Calculated properties

formula & space group & theory & remark & result \\
\hline
SrLaAl$_{3}$O$_{7}$ & Cmm2, No. 35 & r²SCAN & - & elastic constant (C44) 51.8 GPa; elastic constant (C55) 46.1 GPa; elastic constant (C66) 60.3 GPa \\
C$_{12}$H$_{12}$CdN$_{12}$ & P$\bar{1}$, No. 2 & r2SCAN+rVV10 & - & elastic constant (C45) -1.2 GPa; elastic constant (C46) -0.2 GPa; elastic constant (C56) 3.1 GPa \\
Heusler Ni$_{2}$CuSb & - & r²SCAN & - & elastic constant (C11) 174 GPa; elastic constant (C12) 166 GPa; elastic constant (C44) 88.0 GPa \\
SrAg$_{2}$AsS$_{4}$ & I222, No. 23 & r²SCAN & elastically unstable & elastic constant (C11) 87.9 GPa; elastic constant (C12) 41.1 GPa; elastic constant (C13) 33.6 GPa; elastic constant (C22) 52.8 GPa; elastic constant (C23) 29.0 GPa; elastic constant (C33) 53.2 GPa \\